First-principles data

[r2SCAN+rVV10] film of TaRu(101) on InSb(100): minimum distance across the interface d_min = 2.61 Å, dipole-induced potential shift at the interface = 0.327 eV
[r2SCAN+U] TlNiCo3O8 in C2/m: electron effective mass for density of states calculations = 1.8 m0, NC (300 K) = 6.2e+19 cm^-3, gap to the next-higher conduction band in the same spin channel = 1.14 eV, effective mass of a hole (m*h) = 3.0 m0, valence-band density-of-states effective mass = 3.9 m0, valence-band effective DOS at 300 K = 1.9e+20 cm^-3
[DFT (r2SCAN)] largely disordered HfNi gate on amorphous ZrO2, with 4.5 O/nm² at the interface (remark: a learned potential made the glass): vacuum work function of the separated metal slab = 4.055 eV
[DFT-LDA] tetragonal PbS2 in P4_2/nmc (remark: doubtful: it relaxed to a cell whose proportions differ from the given one's by over 8%): stiffness matrix element C44 = 15.89 GPa, Poisson's ratio νH in the Hill approximation = 0.361
[r2SCAN+rVV10 with HSE06 band edges] TeO2(100) covered by Pt(111): electron barrier height = 2.44 eV
[r2SCAN+U] monoclinic LiCo2P5O15 in Pc: volumetric mass density = 3.14 g/cm³, energy above the convex hull of competing phases = 25 meV per atom
[DFT (r2SCAN)] fluorite-type TbH2: abs. cross section per particle volume (small sphere in water, 400–700 nm) = 9.2 μm²/μm³, abs. cross section per particle volume (small sphere in water, 700–1350 nm) = 31 μm²/μm³
[hybrid DFT (HSE06)] sulvanite Cu3NbTe4 in P-43m: calculated bandgap energy = 1.52 eV